According to perturbation theory (r2SCAN), strontium gallium sulfide in Cccm, No. 66 has an electronic permittivity, as AMSET was given it of 4.8.

At the perturbation theory (r2SCAN) level, ordered SnTe0.25S0.75 in Pm, No. 6 shows an electronic permittivity, as AMSET was given it of 15.2.

At the perturbation theory (r2SCAN) level, Hg3BeTe4 in P-43m, No. 215 shows an electronic permittivity, as AMSET was given it of 11.6.

At the perturbation theory (r2SCAN) level, Cd2Ge2AsP3 in C2 shows an electronic permittivity, as AMSET was given it of 11.6.

According to perturbation theory (r2SCAN), dicopper trioxide in Fdd2, No. 43 (temperature: 900, bands: hse06, carriers: electrons, doping: 19) has an electronic permittivity, as AMSET was given it of 14.8.

According to perturbation theory (r2SCAN), Cd4BeTe5 in I-4 has an electronic permittivity, as AMSET was given it of 7.5.

At the perturbation theory (r2SCAN) level, titania-B (temperature: 300, bands: hse06, carriers: holes, doping: 19) shows an electronic permittivity, as AMSET was given it of 5.5.

According to perturbation theory (r2SCAN), Cu2CdGeTe2S2 in C2, No. 5 has an electronic permittivity, as AMSET was given it of 11.3.

According to perturbation theory (r2SCAN), AgScSe2 in P2_12_12_1, No. 19 has an electronic permittivity, as AMSET was given it of 9.6.

At the perturbation theory (r2SCAN) level, AgInS2 in P-4m2 shows an electronic permittivity, as AMSET was given it of 6.7.

At the perturbation theory (r2SCAN) level, calcium gallium sulfide in Cccm, No. 66 shows an electronic permittivity, as AMSET was given it of 5.2.

According to perturbation theory (r2SCAN), tetradymite-type Bi2Te2Se in R-3m (temperature: 600, bands: hse06, carriers: electrons, doping: 19) has an electronic permittivity, as AMSET was given it of 19.8.

At the perturbation theory (r2SCAN+U) level, Cs4ZnP2 in R-3m, No. 166 shows an electronic permittivity, as AMSET was given it of 4.6.

At the perturbation theory (r2SCAN) level, CaMg5Sb4 in P-3m1, No. 164 shows an electronic permittivity, as AMSET was given it of 10.0.